Simulation summary

Formula & Symmetry & Functional & B$_0$ [GPa] \\
\hline
Be$_3$Zn$_2$Se$_2$Te$_3$ & R3m & PET-OMat-S (machine-learned potential) & 55 \\
Hg2Ge2AsP3 & C2 & r2SCAN meta-GGA & 71 \\
Ag$_{16}$MnAl$_7$SiB$_7$O$_{32}$ & P1 & r2SCAN meta-GGA & 147 \\
NdCoAsH & P4/nmm & r2SCAN meta-GGA & 96 \\
Dy$_3$Os & Pnma & r2SCAN meta-GGA & 69 \\
Tl$_2$MnSnTe$_4$ & I-42m & r2SCAN+rVV10 & 27 \\
K2SiB6As & R-3m & r2SCAN meta-GGA & 57 \\
Ca$_4$PdCu$_3$ & Pmm2 & r2SCAN meta-GGA & 43 \\